Calculated properties

When HfCu₃Cs₂F₁₂ (R3̄m) is calculated with r2SCAN+U, the distance between the nearest copper and fluorine atoms is 1.90 Å, the distance between the nearest hafnium and fluorine atoms is 2.00 Å and the distance between the nearest cesium and fluorine atoms is 3.11 Å.
When InSc₃Se (P2₁/m) is calculated with r2SCAN, the distance between the nearest scandium and selenium atoms is 2.76 Å and the distance between the nearest scandium and indium atoms is 2.98 Å.
We ran r2SCAN on Ga₆IrNi₅ (C2/m) and found that its distance between the nearest nickel and gallium atoms is 2.47 Å and its distance between the nearest iridium and gallium atoms is 2.56 Å.
When CrGeOS (Amm2) is calculated with r2SCAN+rVV10, the distance between the nearest germanium and oxygen atoms is 2.03 Å, the distance between the nearest chromium and oxygen atoms is 2.05 Å and the distance between the nearest chromium and sulfur atoms is 2.44 Å.
When SrPd2Al9 (P6/mmm) is calculated with r2SCAN, the distance between the nearest palladium and aluminum atoms is 2.34 Å and the distance between the nearest strontium and aluminum atoms is 3.54 Å.
We ran r2SCAN on Re₂RuBa₄O₁₂ (R3̄m) and found that its distance between the nearest rhenium and oxygen atoms is 1.83 Å, its distance between the nearest ruthenium and oxygen atoms is 2.07 Å and its distance between the nearest barium and oxygen atoms is 2.77 Å.
When Zn₃Pt₁₃ (Amm2) is calculated with r2SCAN, the distance between the nearest platinum and zinc atoms is 2.66 Å and the distance between nearest platinum atoms is 2.71 Å.
We ran r2SCAN+U on CoLi₈O₅F (P1) and found that its distance between the nearest cobalt and oxygen atoms is 1.80 Å, its distance between the nearest lithium and oxygen atoms is 1.85 Å and its distance between the nearest lithium and fluorine atoms is 2.01 Å.